crystal & symmetry & theory & ΔE$_f$ [eV/atom] \\
\hline
Rh$_2$Zr & Fd$\bar{3}$m & vdW-DF-cx & -0.61 \\